r2SCAN+rVV10 gives AsSe (space group C2/m, monoclinic) a conventional cell volume (8 atoms) of 213.8 Å³.
r2SCAN meta-GGA gives SrRhAuGa2 (space group P4/nmm, tetragonal) a unit cell volume (Z = 2) of 201.5 Å³.
r2SCAN+rVV10 predicts that Bi2Tc2O7 (space group Fd-3m) has a volume of the unit cell (88 atoms) of 1129 Å³.
PBEsol+D3 predicts that Cd6SeS5 (space group P31m, trigonal) has a cell volume V of 296.7 Å³ and a number of formula units Z of 1.
r2SCAN meta-GGA predicts that GdPt2 (space group Imma, orthorhombic) has a unit cell volume (Z = 4) of 244.6 Å³.
MACE-MPA-0 (machine-learned potential) gives ScZr5Rh6 (space group Cmmm, orthorhombic) a unit cell volume (Z = 2) of 428.2 Å³.
r2SCAN+rVV10 predicts that Pb3As2 (space group R-3m, rhombohedral) has a unit cell volume (hexagonal axes) of 429.6 Å³ and a number of formula units Z of 3.
DFT (PBE) gives CoCuAl (space group F-43m, cubic) a volume of the unit cell (12 atoms) of 169.8 Å³.
SevenNet-0 (machine-learned potential) predicts that CoPtCu (space group P4mm, tetragonal) has a cell volume V of 77.43 Å³ and a number of formula units Z of 2.
PET-MAD-S 1.6 (machine-learned potential) gives TaW2MoN4 (space group Amm2, orthorhombic) a volume of the conventional unit cell (Z = 2) of 164.7 Å³ and a volume per atom of 10.29 Å³.
r2SCAN meta-GGA gives FeGaAl (space group I4mm) a unit-cell volume of 74.92 Å³ and a number of atoms in the cell of 6.
r2SCAN meta-GGA gives TaAs (space group P63/mmc, hexagonal) a unit cell volume (Z = 2) of 86.16 Å³ and a volume per atom of 21.54 Å³.
r2SCAN meta-GGA predicts that SiPoO4 (space group I41/amd) has a cell volume (Z = 4) of 297.6 Å³ and a volume per atom of 12.40 Å³.
DFT (PBEsol) predicts that Ca2Pd3 (space group Immm, orthorhombic) has a unit cell volume (10 atoms) of 204.6 Å³ and a volume per atom of 20.46 Å³.
r2SCAN meta-GGA predicts that YMnSi (space group P4/nmm, tetragonal) has a volume of the conventional unit cell (6 atoms) of 115.9 Å³ and a volume per atom of 19.31 Å³.
GFN1-xTB (tight binding) predicts that Al5P4As (space group I-4m2, tetragonal) has a cell volume V of 429.5 Å³ and a number of formula units Z of 2.